Cr4Zr3NbF24 (space group Pm); r²SCAN+U; Bader volume averaged over Cr sites 10.5 Å3; Bader volume averaged over Zr sites 9.9 Å3; Bader volume averaged over Nb sites 10.7 Å3; Bader volume averaged over F sites 16.7 Å3
D03 TaW3, (100)-oriented surface, terminated by half a layer of W, with TaW beneath; r2SCAN meta-GGA; azimuthally averaged tensile surface stress 2.9 N/m
Ca2 Ge3 Rh4 Sb1 (space group #115); r2SCAN meta-GGA; real part of the dielectric constant at a wavelength of 633 nm -8.7; imaginary part of the relative permittivity at 633 nm 13
crystalline NbTaN2 on amorphous ZrO2; r2SCAN meta-GGA (remark: a learned potential made the glass; this method failed its lab check); gate electrode EWF 4.644 eV
Ag2 In1 (space group #136); r2SCAN meta-GGA; shear modulus G 21 GPa; modulus of elasticity in tension 57 GPa
FrCu2F6 (space group I41/amd); r2SCAN meta-GGA; Cu 3d orbital occupancy per atom 8.9; EF-referenced center of mass of the occupied Cu 3d partial DOS -3.77 eV; F 2p orbital occupancy per atom 5.7; EF-referenced center of mass of the occupied F 2p partial DOS -4.24 eV
As4 Hf1 Ni2 Pd2 Ti1 Zr1 (space group #6); r2SCAN meta-GGA; orbital-resolved DOS at EF for Hf 5d (eV⁻¹ per Hf atom) 0.14; orbital-resolved DOS at EF for Zr 4d (eV⁻¹ per Zr atom) 0.15; orbital-resolved DOS at EF for Ti 3d (eV⁻¹ per Ti atom) 0.32; orbital-resolved DOS at EF for Ni 3d (eV⁻¹ per Ni atom) 0.15; orbital-resolved DOS at EF for Pd 4d (eV⁻¹ per Pd atom) 0.055; orbital-resolved DOS at EF for As 4s (eV⁻¹ per As atom) 0.004
Mg1 Se1 Te1 Zn1 (space group #160), point defect Pm_Zn, in the growth environment that most promotes this defect; r²SCAN+rVV10 with HSE06 band edges (remark: further charges may be stable); E_form at the VBM (q = +1) 0.63 eV; E_form at the VBM (q = -1) 4.87 eV; E_form at the VBM (q = -2) 7.83 eV; E_form at the VBM (q = -3) 10.32 eV
PdAuIn3 (space group P2/c), 2 + 2 superlattice; r2SCAN meta-GGA; heat of formation -0.37 eV/atom
trigonal InSiTe3 (0001) deposited on 4H-CdBr2 (0001) [4H polytype]; r²SCAN+rVV10; work of separation 0.237 J/m^2; shortest film–substrate distance 4.05 Å; interface dipole Δ 0.0394 eV
Y2TeSe2 (space group Immm), (010) surface; r²SCAN+rVV10; surface formation energy 0.51 J/m^2
Ba2 O6 Pa1 Sc1 (space group #225); r²SCAN shifted to the HSE06 gap; RI (long-wavelength limit) 1.97; electronic contribution to the dielectric constant 3.88; RI at 589 nm 2.00; Abbe's number 44; direct-transition absorption onset at α = 1 × 10⁴ cm⁻¹ 6.05 eV; theoretical offset of the absorption onset above the band gap 0.63 eV
NiPt5 (space group Cmmm), (131) surface, ending in NiPt5 over NiPt5; r2SCAN meta-GGA; surface formation energy 1.72 J/m^2
Au2 S2 Sr1 (space group #141); r²SCAN+rVV10; crystallographic density Dx 7.64 g/cm3; E_hull (compound itself excluded from the hull) 6 meV per atom; atomization energy per atom 4.17 eV/atom
Lu1 O3 Tm1 (space group #148); HSE06+D3 (remark: 4f levels left out); theoretical energy gap 6.07 eV
α-MoO3, in the unit cell of TeO3; DFT (PBEsol); ⟨dNN⟩ 1.889 Å; Mo-site bond length averaged over the 6 nearest neighbours 1.890 Å